DFT results

CaF2 [Fm-3m, cubic] was studied in BLYP, where its unit cell volume equals 170.9 Å³, its number of atoms in the cell equals 12 and its volume per atom equals 14.24 Å³.
MnTi2Te4 [P-3m1, trigonal] was studied in r²SCAN+rVV10, where its unit cell volume equals 177.7 Å³ and its number of formula units Z equals 1.
Within r²SCAN+SOC, Sr2Au3Ga [Pmm2] is found to have a unit cell volume (6 atoms) of 150.5 Å³ and a volume per atom of 25.09 Å³.
Within HSE06, GaSc3N4 [C2/m, monoclinic] is found to have a unit cell volume of 173.6 Å³ and a number of atoms in the cell of 16.
Within r2SCAN, Sc3GeTe2 [Fddd, orthorhombic] is found to have a unit cell volume (96 atoms) of 2311 Å³ and a volume per atom of 24.07 Å³.
Pb4GeTe5 [I4/mmm, tetragonal] was studied in optB88-vdW, where its unit cell volume (20 atoms) equals 701.7 Å³ and its volume per atom equals 35.08 Å³.
MoAlB MAB phase was studied in r2SCAN, where its unit cell volume (12 atoms) equals 138.6 Å³.
Within r2SCAN, Sr4Ni4Ge [P3m1] is found to have a unit cell volume (Z = 1) of 250.0 Å³ and a volume per atom of 27.78 Å³.
Within r2SCAN, CaPtBr6 [R-3, rhombohedral] is found to have a unit cell volume (hexagonal axes) of 701.6 Å³ and a number of atoms in the cell of 24.
Within r2SCAN, Zr2Mn5Sn3 [P3m1, trigonal] is found to have a unit cell volume (30 atoms) of 555.0 Å³.
Within r²SCAN+D3(BJ)-ATM, Na2Li2BaP2 [R-3m, rhombohedral] is found to have a unit cell volume (hexagonal axes) of 460.2 Å³ and a number of atoms in the cell of 21.
Within PBE, Ni6MoSi6 [P6/mmm, hexagonal] is found to have a unit cell volume of 155.0 Å³ and a number of atoms in the cell of 13.
AgCuAl2Te4 [I-4, tetragonal] was studied in HSE06+D3, where its unit cell volume equals 443.8 Å³ and its number of atoms in the cell equals 16.
Within PET-OMat-S (machine-learned potential), TiTlSn [P21/m] is found to have a unit cell volume (6 atoms) of 148.2 Å³.
Within PBEsol, Mg2TiS4 [P-3m1] is found to have a unit cell volume (Z = 2) of 287.3 Å³.
Within SevenNet-0 (machine-learned potential), HgB4O7 [Cmcm, orthorhombic] is found to have a unit cell volume of 411.8 Å³ and a number of atoms in the cell of 48.